First-principles data

When SnCrS3 (R-3) is calculated with r2SCAN+rVV10 shifted to the HSE06 gap, the n⊥c (λ = 589 nm) is 3.81 and the n (E ∥ c, λ = 589 nm) is 3.62. When A-type Pr2O3 (P-3m1) is calculated with DFT-r2SCAN, the effective longitudinal optical phonon frequency is 62 meV.